First-principles data

Q: What does HSE06 give for lutetium platinum iodide (Lu6PtI10) (P-1, #2)?
A: The calculated min. direct gap is 1.52 eV and the calculated band gap in the presence of spin-orbit coupling is 1.40 eV.

Task: estimate the HSE06 result for Li2Al3O4N (Cmc2_1, #36).
Answer: calculated min. direct gap 5.61 eV